DFT (r2SCAN) predicts that Au6InSn (Fm-3m, no. 225) has a volume of 18.7 Å³/atom.
r2SCAN+rVV10 gives SrSnBr4 (C2/m) an in-plane m_e* of 0.48 m_e, a m_e* (DOS) of 0.89 m_e, a 300 K effective density of conduction-band states N_C of 2.1e+19 cm⁻³, an energy separation to the next conduction band of 1.21 eV, an effective mass of holes of 1.1 m_e and an in-plane effective mass of holes of 0.95 m_e.